Calculated properties

crystal; space group; functional; result
HfZr3Pt4Ge4; P-43m; PET-OMat-S (machine-learned potential); "conventional cell volume 238.0 Å³; number of formula units Z 1"
orthorhombic ordered Sn₀.₃Ge₀.₃Si₀.₄; Imm2; LAK; "conventional cell volume 521.8 Å³; number of atoms in the cell 20"
orthorhombic NaH₂SI; Pmma; mBEEF; "conventional cell volume 249.4 Å³; number of atoms in the cell 10; volume per atom 24.94 Å³"
cubic Hf₄S; Pm-3m; DFT (r2SCAN); "conventional cell volume (Z = 1) 108.0 Å³; volume per atom 21.61 Å³"
hexagonal tungsten triselenide; P6/mmm; DFT (r2SCAN); "conventional cell volume 386.1 Å³; number of formula units Z 3; volume per atom 32.17 Å³"
rhombohedral Al₂Cu₃Ge; R-3m; SG4; "conventional cell volume (hexagonal axes) 247.0 Å³; number of atoms in the cell 18; volume per atom 13.72 Å³"
Tl2IrBr5; P4/mmm; DFT (r2SCAN); "conventional cell volume 264.8 Å³; number of atoms in the cell 8"
trigonal La₃Te₂S; P-3m1; r2SCAN+rVV10; conventional cell volume (6 atoms) 184.3 Å³